DFT results

MoSi6TiW [Fmm2] by HSE -> cell volume V (36 atoms) 485.6 Å³
Br2IK [Pnma] by r2SCAN+rVV10 -> cell volume V (Z = 4) 543.5 Å³
MgSc2Se2Te2 [P1] by GGA-PBEsol -> cell volume V 222.4 Å³, number of formula units Z 1
NbMoSe4 [P-6m2] by rev-vdW-DF2 -> cell volume V 127.1 Å³, number of atoms in the cell 6, volume per atom 21.18 Å³
Al2BaTe4 [Cccm] by r²SCAN -> cell volume V (28 atoms) 1015 Å³
AuCu4 [I4/m] by r2SCAN+rVV10 -> cell volume V 125.7 Å³, number of formula units Z 2
CsLi2F3 [I4/mmm] by r²SCAN -> cell volume V 161.2 Å³, number of formula units Z 2
In3Ti4V [I4/mmm] by GGA-PBEsol -> cell volume V (16 atoms) 278.8 Å³
CuO2Pd [Pmmm] by r²SCAN -> cell volume V (4 atoms) 46.68 Å³
GeO8Si2Zr [Pm] by PET-OMAD-S+D3(BJ) (machine-learned potential) -> cell volume V (Z = 1) 111.5 Å³
AlGa2In2Sb5 [Cm] by MACE-MPA-0 (machine-learned potential) -> cell volume V 643.3 Å³, number of formula units Z 2, volume per atom 32.16 Å³
Cd2TeSe [P-4m2] by r2SCAN+rVV10 -> cell volume V 125.6 Å³, number of formula units Z 1, volume per atom 31.39 Å³
InNp2Pd2 [P4/mbm] by GGA-PBEsol (remark: not the ground state) -> cell volume V 212.5 Å³, number of formula units Z 2
ClCsO3 [P21/m] by GGA-PBEsol -> cell volume V 220.6 Å³, number of formula units Z 2
BaO3W [Pm-3m] by r²SCAN -> cell volume V (5 atoms) 66.41 Å³, volume per atom 13.28 Å³
Pd2PtRh4 [R-3m] by GGA-PBEsol -> cell volume V (hexagonal axes, 21 atoms) 294.4 Å³
Ca2F2O2 [C2/m] by r2SCAN+rVV10 -> cell volume V (12 atoms) 152.6 Å³
A15 Mo3Sn [Pm-3n] by GGA-PBEsol -> cell volume V (Z = 2) 129.8 Å³, volume per atom 16.22 Å³
Ge7Pb [P-43m] by LDA -> cell volume V 193.3 Å³, number of atoms in the cell 8
Sc2MgSnO6 [P-6m2] by GGA-PBEsol -> cell volume V 119.5 Å³, number of atoms in the cell 10, volume per atom 11.95 Å³
Ag2CsNaTe2 [P-3m1] by r2SCAN+D3(BJ) -> cell volume V 181.5 Å³, number of formula units Z 1
HLaSeTe [Pm] by HSE06+D3 -> cell volume V (8 atoms) 216.2 Å³, volume per atom 27.02 Å³
AlSb [F-43m] by PW91 -> cell volume V 239.9 Å³, number of formula units Z 4
AlInS3 [C2/m] by GGA-PBE -> cell volume V 427.4 Å³, number of atoms in the cell 20